Calculated properties

Formula	Space group	Theory	CIE L*	a*	Colour coordinate b*	CIELAB chroma
LaSnTe	I4/mmm, tetragonal	r²SCAN+rVV10	63	9	-9	13
Y$_{2}$NiPt$_{4}$Si$_{3}$	P$\bar{4}$m2, tetragonal	DFT (r2SCAN)	76	-2	10	10
YNi$_{2}$P$_{2}$	I4/mmm, tetragonal	DFT (r2SCAN)	72	1	0.00	1
Ca2Pd2Al	Immm	DFT (r2SCAN)	82	-3	10	10
YbSi$_{3}$	I4/mmm, tetragonal	DFT (r2SCAN)	83	-1	2	2
Ca$_{2}$Cu$_{6}$Sb$_{5}$	I4/mmm, tetragonal	DFT (r2SCAN)	77	0.00	0.00	0.00